DFT results

* Li2MgGa (F-43m), wavelength: 633, thickness: 10: DFT (PBEsol) polarization-dependent reflectance difference (633 nm) 0 points
* Zr3TiN4 (R-3m): r2SCAN meta-GGA polarization-dependent reflectance difference (633 nm) 1 points, average interband ε_2 from 800 to 2500 nm 11.2, average C_abs/V of a small sphere in water (λ = 700–1350 nm) 0.93 μm² per μm³, average C_abs/V of a small sphere in water (λ = 400–700 nm) 60.9 μm² per μm³
* RbBa3O2 (Cmcm): r2SCAN meta-GGA polarization-dependent reflectance difference (633 nm) 22 points, average interband ε_2 from 800 to 2500 nm 9.5, average C_abs/V of a small sphere in water (λ = 700–1350 nm) 46.5 μm² per μm³, average C_abs/V of a small sphere in water (λ = 400–700 nm) 13.1 μm² per μm³
* Li4Bi2O (I4/mmm): r2SCAN meta-GGA polarization-dependent reflectance difference (633 nm) 64 points